First-principles data

ordered CsCaBr2.5Cl0.5 (space group Amm2, #38) / r2SCAN meta-GGA / mean distance from Br to its 2 nearest neighbours: 2.875 Å